{"compound": "rhombohedral MgCu₂Te₂", "space_group": "R-3m", "method": "r²SCAN", "cell volume (hexagonal axes, 15 atoms) [Å³]": 330.0}
{"compound": "orthorhombic Y₃ZrN₄", "space_group": "Cmmm", "method": "PET-OMat-S (machine-learned potential)", "volume of the unit cell [Å³]": 222.4, "number of formula units Z": 2}
{"compound": "trigonal HfZrS₂Se₂", "space_group": "P-3m1", "method": "LDA", "unit cell volume (6 atoms) [Å³]": 133.0, "volume per atom [Å³]": 22.17}
{"compound": "orthorhombic Ca₂OS", "space_group": "Pmmn", "method": "PBEsol", "unit cell volume (8 atoms) [Å³]": 149.4, "volume per atom [Å³]": 18.67}
{"compound": "hexagonal KZnSb", "space_group": "P6₃/mmc", "method": "HSE06", "unit cell volume [Å³]": 190.9, "number of atoms in the cell": 6}
{"compound": "tetragonal WIrCu", "space_group": "I4mm", "method": "PBEsol", "cell volume V (Z = 2) [Å³]": 83.06}
{"compound": "B2 PdAl", "space_group": "Pm-3m", "method": "SG4", "unit cell volume (Z = 1) [Å³]": 28.17, "volume per atom [Å³]": 14.08}
{"compound": "CuFeV4O12", "space_group": "C2", "method": "PBE+U", "unit cell volume (Z = 2) [Å³]": 506.5}
{"compound": "cubic CsK", "space_group": "Pm-3m", "method": "r²SCAN", "conventional cell volume [Å³]": 196.5, "number of atoms in the cell": 2, "volume per atom [Å³]": 98.27}
{"compound": "rhombohedral Ta₅C₃P₂", "space_group": "R-3m", "method": "SOGGA", "volume of the unit cell (hexagonal axes) [Å³]": 378.5, "number of atoms in the cell": 30}
{"compound": "tetragonal Ca₂Ni₄GeSi₃", "space_group": "P-4m2", "method": "r²SCAN", "volume of the unit cell [Å³]": 152.2, "number of atoms in the cell": 10}
{"compound": "monoclinic GePb₄C", "space_group": "Cm", "method": "PET-MAD-S 1.6 (machine-learned potential)", "cell volume V [Å³]": 348.6, "number of atoms in the cell": 12, "volume per atom [Å³]": 29.05}
{"compound": "rhombohedral Al₇P₆As", "space_group": "R3m", "method": "r²SCAN", "unit-cell volume (hexagonal axes) [Å³]": 876.7, "number of atoms in the cell": 42}
{"compound": "BaCuAl2", "space_group": "R3m", "method": "r²SCAN", "unit cell volume (hexagonal axes) [Å³]": 299.2, "number of atoms in the cell": 12, "volume per atom [Å³]": 24.93}
{"compound": "orthorhombic CuAlH₄", "space_group": "Cmmm", "method": "MACE-MPA-0 (machine-learned potential)", "cell volume (12 atoms) [Å³]": 100.9}
{"compound": "orthorhombic lithium thiogallate (LiGaS₂)", "space_group": "Pmn2₁", "method": "PBEsol", "unit cell volume (8 atoms) [Å³]": 162.1}
{"compound": "tetragonal potassium hexabromohafnate (K₂HfBr₆)", "space_group": "I4/m", "method": "r²SCAN+rVV10", "unit cell volume (Z = 2) [Å³]": 570.4, "volume per atom [Å³]": 31.69}
{"compound": "trigonal Ba₂FeIrO₆", "space_group": "P-3m1", "method": "r²SCAN+U", "conventional cell volume [Å³]": 403.5, "number of atoms in the cell": 30}
{"compound": "hexagonal LaIrGe", "space_group": "P6₃/mmc", "method": "r²SCAN", "unit cell volume (6 atoms) [Å³]": 135.1}
{"compound": "infinite-layer CaFeO₂", "space_group": "P4/mmm", "method": "PBEsol", "volume of the conventional unit cell (Z = 1) [Å³]": 45.29, "volume per atom [Å³]": 11.32}
{"compound": "trigonal KCr₃O₈", "space_group": "P-3m1", "method": "r²SCAN+U", "unit cell volume (Z = 1) [Å³]": 180.2}
{"compound": "rhombohedral Tl₃BiS₃", "space_group": "R3m", "method": "r²SCAN+rVV10", "unit cell volume (hexagonal axes) [Å³]": 585.9, "number of atoms in the cell": 21, "volume per atom [Å³]": 27.90}
{"compound": "orthorhombic lead(II) oxide (PbO)", "space_group": "Pmn2₁", "method": "r²SCAN+D3(BJ)", "remark": "doubtful", "unit cell volume [Å³]": 72.71, "number of formula units Z": 2}
{"compound": "tetragonal BaMgZnAs₂", "space_group": "I-4m2", "method": "r²SCAN", "cell volume (10 atoms) [Å³]": 243.3}